According to r2SCAN+rVV10, MgAl2SnSb4 [I-4] has a cell volume of 504.8 Å³ and a number of formula units Z of 2.
According to rVV10, lithium gadolinium fluoride (LiGdF4) [I41/a] has a unit cell volume of 303.6 Å³ and a number of atoms in the cell of 24.
At the r2SCAN level, Ti3Rh2Au2 [I4/mmm] shows a volume of the conventional unit cell (Z = 2) of 221.6 Å³ and a volume per atom of 15.83 Å³.
According to r2SCAN, Li2Pd3Al [P-3m1] has a unit cell volume of 79.20 Å³ and a number of formula units Z of 1.